crystal & symmetry & method & result \\
\hline
Au-Ga-Sn compound Au2GaSn2 & Cmc21 & r²SCAN & conventional cell volume (20 atoms) 481.8 Å³ \\
KRbNbBr2I4 & C2 & GGA-PBEsol & conventional cell volume 650.5 Å³; number of formula units Z 2 \\
PbHgTe2 (lead mercury telluride) & R3m & PBE+D3(BJ) & conventional cell volume (hexagonal axes, Z = 3) 450.6 Å³ \\
YbFe4Ge2 (ytterbium iron germanide) & P42/mnm & r²SCAN & conventional cell volume 212.1 Å³; number of formula units Z 2 \\